Computed values

CdBeS2 [I-42d], Al on Be's site by DD-RSH-CAM (remark: further charges may be stable) => E(+/-) - E_VBM 3.94 eV, E_CBM - E(+/-) 0.13 eV
monoclinic ZrO₂, Sc_Zr–Si_Zr complex by HSE06 (remark: some electrons of Sc_Zr–Si_Zr(-2) may be the host's own; some electrons of Sc_Zr–Si_Zr(-3) may be the host's own) => E(2-/3-) - E_VBM 5.09 eV, E_CBM - E(2-/3-) 0.12 eV
ordered PbZr₀.₇₅Ti₀.₂₅O₃ [#1], point defect Hᵢ by r²SCAN with HSE06 band edges => E(+/-) - E_VBM 3.15 eV, E_CBM - E(+/-) 0.82 eV
In3AlSb4 [P-43m], Si on Al's site by r²SCAN+rVV10 with HSE06 band edges => E(+/0) - E_VBM 0.83 eV, E_CBM - E(+/0) 0.00 eV